formula  space group  method  electrons outside the atoms per formula unit
Ta3Be2  P4/mbm  r2SCAN  0.79
Mg4In3  I4/mmm  r2SCAN  0.09